DFT results

Ni2TeSe6 (P-31m); PBEsol+DMFT; coefficient of the T-linear term in the electronic heat capacity: 14.805 mJ/(mol K²)
intermetallic MgTi5Rh6 (Immm); r2SCAN; energy above the convex hull: 28 meV per atom; cohesive energy per atom: 5.61 eV/atom; N(EF): 1.00 per eV per atom; γ_band: 28.2 mJ/(mol K²); density: 8.27 g/cc
Na3Mn2TiSe6 (C2/m); r2SCAN; energy above the convex hull: 5 meV per atom; cohesive energy per atom: 3.63 eV/atom; N(EF): 0.31 per eV per atom; γ_band: 8.8 mJ/(mol K²); density: 4.48 g/cc
hafnium tungsten nickel silicide (HfWNiSi3) (Pm); PBEsol+DMFT; coefficient of the T-linear term in the electronic heat capacity: 6.306 mJ/(mol K²)